Crystal & Symmetry & Case & Method & Remark & Formation energy with the Fermi level at midgap [eV] \\
\hline
Na$_{4}$Pt$_{3}$TiO$_{8}$ & C2/m & $\mathrm{S_{O}}$ center, 4i, frac. coords. 0.18 0 0.75, growth conditions minimizing the defect's E$_{form}$ & r2SCAN with HSE06 band edges & - & 4.13 \\
GeSe$_{2}$ & Fdd2 & $\mathrm{Al_{Ge}}$ center, at (0, 0, 0) on Wyckoff site 8a, growth optimized to form this defect & r2SCAN+rVV10 with HSE06 band edges & further charges may be stable & 0.32 \\
Pb$_{2}$(SO$_{4}$)F$_{2}$ & C2/c & $\mathrm{O_{F}}$ center, optimal growth conditions for forming the defect & r2SCAN with HSE06 band edges & - & -0.18 \\
Sr2Zr3O8 & C2/m & Pr on Sr's site, in the growth that favours it most & r2SCAN with HSE06 band edges & further charges may be stable & -1.94 \\
ZnMoTeO$_{6}$ & P2$_{1}$2$_{1}$2 & $\mathrm{O_{i}}$ center, optimal growth conditions for forming the defect & r2SCAN+rVV10 with HSE06 band edges & - & 2.44 \\
Zn$_{2}$SnSe$_{4}$ & I$\bar{4}$ & $\mathrm{N_{Se}}$ center, optimal growth conditions for forming the defect & r2SCAN+rVV10 with HSE06 band edges & further charges may be stable & 3.24 \\
MgZnSe$_{2}$ & P3m1 & $\mathrm{F_{Se}}$ center, growth environment in which the defect forms most readily, lattice site 1b (1/3, 2/3, 0.13) & r2SCAN+rVV10 with HSE06 band edges & - & 0.88 \\
MgZnS$_{2}$ & Pmc2$_{1}$ & $\mathrm{Li_{Mg}}$ center, optimal growth conditions for forming the defect & r2SCAN with HSE06 band edges & - & 0.01 \\
CdO & Fm$\bar{3}$m & $\mathrm{O_{i}}$ center, optimal growth conditions for forming the defect & r2SCAN with HSE06 band edges & further charges may be stable & 2.77 \\
Al$_{2}$Sn(BO$_{3}$)$_{2}$F$_{2}$ & I4$_{1}$/amd & $\mathrm{S_{F}}$ center, optimal growth conditions for forming the defect & r2SCAN with HSE06 band edges & - & 2.84 \\
La$_{3}$MgAlS$_{7}$ & P6$_{3}$ & $\mathrm{Al_{Mg}}$ center, optimal growth conditions for forming the defect & r2SCAN with HSE06 band edges & further charges may be stable & -0.36 \\
C3H3InO6 & P63 & H vacancy, site 6c at 0.2 0.7 0.79, in equilibrium with the phases into which the crystal would decompose & r2SCAN+rVV10 with HSE06 band edges & - & 1.04 \\
GeTa2O6 & Cc & N on O's site, site 4a at 0.42 0.42 0.08, in the growth that favours it most & r2SCAN with HSE06 band edges & - & 1.75 \\
Cs$_{2}$LiAl$_{3}$F$_{12}$ & R$\bar{3}$m & $\mathrm{Al_{Li}}$ center, optimal growth conditions for forming the defect & r2SCAN with HSE06 band edges & further charges may be stable & -3.37 \\
Li2TaNbO6 & R3 & N on O's site, site 9b at 0.05 0.7 0.28, in the growth that favours it most & r2SCAN with HSE06 band edges & - & 2.25 \\
HgP$_{2}$ & Pna2$_{1}$ & $\mathrm{Ge_{P}}$ center, at (0.12, 0.44, 0.35) on Wyckoff site 4a, growth optimized to form this defect & r2SCAN with HSE06 band edges & - & 0.50 \\
Ca$_{2}$Ti$_{3}$O$_{8}$ & C2/m & $\mathrm{Vac_{O}}$ center, 4i, frac. coords. 0.4 0 0.55, growth conditions minimizing the defect's E$_{form}$ & r2SCAN with HSE06 band edges & further charges may be stable & -1.42 \\
CdZn3Se4 & P-43m & interstitial H, in the growth that favours it most & r2SCAN with HSE06 band edges & - & 1.77 \\
double perovskite Sr$_{2}$ZnWO$_{6}$ & P2$_{1}$/c & $\mathrm{F_{O}}$ center, 4e site, x = 0.31, y = 0.24, z = 0.03, in the growth limit that most favours the defect & r2SCAN with HSE06 band edges & further charges may be stable; The perfect crystal gains by a distortion that a defect or a carrier set off in another calculation, so it is probably unstable at 0 K, and these numbers are for the undistorted form & -0.19 \\
CaSc$_{2}$O$_{4}$ & Fd$\bar{3}$m & $\mathrm{O_{i}}$ center, optimal growth conditions for forming the defect & r2SCAN with HSE06 band edges & further charges may be stable & 1.86 \\
K4Er3ScO8 & R-3m & Sc vacancy, in the growth that favours it most & r2SCAN with HSE06 band edges & - & 0.81 \\
HfTi$_{3}$O$_{8}$ & P$\bar{1}$ & $\mathrm{N_{O}}$ center, 2i, frac. coords. 0.04 0.04 0.38, growth conditions minimizing the defect's E$_{form}$ & r2SCAN with HSE06 band edges & further charges may be stable & 1.88 \\
SrO$_{2}$ & Pnma & $\mathrm{N_{O}}$ center, 4c site (0.37, 0.25, 0.57), in equilibrium with the host's decomposition products & r2SCAN with HSE06 band edges & - & 2.52 \\
Ca2ZnN2 & I4/mmm & Zn on N's site, in the growth that favours it most & r2SCAN with HSE06 band edges & further charges may be stable & 2.57 \\
K$_{2}$ThSeS$_{2}$ & C2/m & $\mathrm{Vac_{Th}}$ center, optimal growth conditions for forming the defect & r2SCAN+rVV10 with HSE06 band edges & further charges may be stable & 3.41 \\
low-temperature monoclinic BiPO$_{4}$ & - & $\mathrm{N_{O}}$ center, 4e site, x = 0.35, y = 0.6, z = 0.04, in the growth limit that most favours the defect & r2SCAN with HSE06 band edges & - & 1.66 \\
Si$_{2}$Se & Cmcm & $\mathrm{Br_{Se}}$ center, optimal growth conditions for forming the defect & r2SCAN+rVV10 with HSE06 band edges & - & 1.35 \\
AuGaS$_{2}$ & Cc & $\mathrm{Fe_{Ga}}$ center, optimal growth conditions for forming the defect & r2SCAN with HSE06 band edges & - & 0.11 \\
MgBe$_{2}$S$_{3}$ & Cc & $\mathrm{Be_{Mg}}$ center, optimal growth conditions for forming the defect & r2SCAN with HSE06 band edges & - & 0.01 \\
ullmannite-type BiIrSe & - & $\mathrm{I_{Se}}$ center, optimal growth conditions for forming the defect & r2SCAN with HSE06 band edges & further charges may be stable & 1.54 \\
wurtz-kesterite Cu$_{2}$ZnSiS$_{4}$ & - & $\mathrm{Li_{Zn}}$ center, optimal growth conditions for forming the defect & r2SCAN with HSE06 band edges & - & -0.38 \\
Ca$_{2}$BiGaO$_{6}$ & P2$_{1}$/c & $\mathrm{Vac_{Ca}}$ center, Δμ from equilibrium with the host's decomposition products & r2SCAN with HSE06 band edges & - & 2.99 \\